Simulation summary

Q: What does r²SCAN+rVV10 give for PbUBr6 (C2/c)?
A: The unit cell volume (32 atoms) is 1179 Å³.